Within GGA-PBEsol, RbNaCa₂AsSb [#99] is found to have a softest optical mode frequency at q = 0 (negative if unstable) of -30.73 cm^-1.
Within r²SCAN, CdZn₄SeTe₄ [#44] is found to have a softest optical mode frequency at q = 0 (negative if unstable) of 41.52 cm^-1, an ε_∞ (isotropic average) of 7.583 and a directionally averaged long-wavelength refractive index of 2.754.
Within HSE, ZnInF₆ [#148] is found to have a softest optical mode frequency at q = 0 (negative if unstable) of 47.79 cm^-1.
Within HSE, CoIrGe₂ [#31] (ε_[010] = -2%, uniaxial) (remark: doubtful: it relaxed to a cell whose proportions differ from the given one's by over 8%) is found to have a softest optical mode frequency at q = 0 (negative if unstable) of 84.98 cm^-1.
NiPt₂Au₉ [#12] ((001)-plane biaxial strain: +3%, cell clamped out of plane) was studied in r²SCAN, where its softest optical mode frequency at q = 0 (negative if unstable) equals 33.90 cm^-1.
YCu₂Ga₂ [#139] was studied in HSE, where its softest optical mode frequency at q = 0 (negative if unstable) equals 95.40 cm^-1.
LaZr₂Ni [#123] was studied in GGA-PBEsol, where its softest optical mode frequency at q = 0 (negative if unstable) equals 58.61 cm^-1.
scandium oxybromide (ScOBr) [#129] was studied in r²SCAN, where its softest optical mode frequency at q = 0 (negative if unstable) equals 43.10 cm^-1, its ε_∞ (isotropic average) equals 4.259, its directionally averaged long-wavelength refractive index equals 2.064 and its refractive index difference n_e − n_o equals -0.286.
Ni₆GeSi₂ [#174] was studied in GGA-PBEsol, where its softest optical mode frequency at q = 0 (negative if unstable) equals 104.0 cm^-1, its phonon-induced electrical resistivity parallel to the basal plane at 300 K equals 16.85 μΩ cm, its c-axis electron-phonon resistivity at 300 K equals 11.41 μΩ cm, its electron-phonon mass enhancement parameter λ equals 0.210 and its electron mean free path at 300 K equals 11.60 nm.
Within r²SCAN, BaPdSn2 [R-3m] is found to have a softest optical mode frequency at q = 0 (negative if unstable) of 76.34 cm^-1, a phonon-induced electrical resistivity parallel to the basal plane at 300 K of 19.34 μΩ cm, a c-axis electron-phonon resistivity at 300 K of 43.24 μΩ cm, an electron-phonon mass enhancement parameter λ of 0.304 and an electron mean free path at 300 K of 10.07 nm.
LaZnGa [P63/mmc] was studied in PET-OMat-S (machine-learned potential), where its softest optical mode frequency at q = 0 (negative if unstable) equals -82.43 cm^-1.
LiCdPTe₄ [#82] (ε_[110] = -1.6%, uniaxial) was studied in HSE, where its softest optical mode frequency at q = 0 (negative if unstable) equals 27.62 cm^-1.
Within GGA-PBEsol, ZnPbP₂ [#122] ((001) in-plane biaxial strain of +1%) is found to have a softest optical mode frequency at q = 0 (negative if unstable) of 59.83 cm^-1.
Within GGA-PBEsol, Zr₂Ni₂Sn [#65] is found to have a softest optical mode frequency at q = 0 (negative if unstable) of 92.18 cm^-1.
Within SG4, Cd₃HgTe₄ [#160] is found to have a softest optical mode frequency at q = 0 (negative if unstable) of 18.22 cm^-1.
Within r²SCAN, Al3PAs2 [Imm2] (+3% biaxial strain in the (001) plane) is found to have a softest optical mode frequency at q = 0 (negative if unstable) of 108.7 cm^-1, a lattice thermal conductivity (κ_xx + κ_yy + κ_zz)/3 at 300 K of 49.58 W m-1 K-1 and a mean κ_lat of the monoisotopic crystal at T = 300 K of 49.58 W m-1 K-1.